Calculated properties

Crystal & Space group & Method & Result \\
\hline
In3GeO6 & R-3 & r2SCAN & volume of the conventional unit cell (hexagonal axes, 60 atoms) 755.4 Å³; volume per atom 12.59 Å³ \\
Ba3Ga2N4 & C2/c & r2SCAN & volume of the conventional unit cell (Z = 4) 646.6 Å³; volume per atom 17.96 Å³ \\
calcite-type CdCO₃ & - & PBEsol & volume of the conventional unit cell (hexagonal axes, Z = 6) 344.8 Å³ \\
hexagonal AlRe₃ZrSc & No. 186 & PBEsol & unit cell volume 201.2 Å³; number of atoms in the cell 12 \\
orthorhombic SrSnO3 & Pnma & r2SCAN & unit cell volume (20 atoms) 266.6 Å³ \\
CaPd2P4 & I4/mmm & r²SCAN-L & unit-cell volume (Z = 2) 268.9 Å³; volume per atom 19.21 Å³ \\
Ir4Pt & I4/m & AM05 & volume of the unit cell (10 atoms) 141.5 Å³ \\
monoclinic Ti₃NbSi₃Ge & No. 6 & PBEsol & cell volume 118.7 Å³; number of formula units Z 1 \\
rhombohedral Ga₂InBN₄ & No. 160 & PET-OMat-S (machine-learned potential) & unit cell volume (hexagonal axes) 271.6 Å³; number of formula units Z 3 \\
orthorhombic Be₂Cd₂S₃Se & No. 25 & LDA & unit cell volume 153.7 Å³; number of atoms in the cell 8 \\
tetragonal CoCs₅Cl₆F₂ & No. 123 & r2SCAN & unit-cell volume (14 atoms) 408.1 Å³ \\
KHO & P21 & SevenNet-0 (machine-learned potential) & unit-cell volume 85.80 Å³; number of atoms in the cell 6 \\
tetragonal CuYAsO & No. 129 & r2SCAN & conventional cell volume 130.1 Å³; number of atoms in the cell 8; volume per atom 16.26 Å³ \\
hexagonal Sc₂SeS & No. 194 & WC & unit cell volume 146.3 Å³; number of formula units Z 2 \\
orthorhombic Ti₂LaKO₆ & No. 38 & r2SCAN & unit cell volume (Z = 2) 239.4 Å³ \\
orthorhombic Cu₄Mg₄SrBa & No. 65 & r2SCAN & volume of the conventional unit cell 456.3 Å³; number of atoms in the cell 20 \\